Simulation summary

DFT-PBEsol predicts that In6 P1 Sb5 (Pmmm, No. 47) has a unit cell volume of 299.4 Å³ and a number of atoms in the cell of 12.
DFT-PBEsol gives Ca2 K1 Pb2 Rb3 (Pm, No. 6) a unit cell volume of 394.8 Å³ and a number of formula units Z of 1.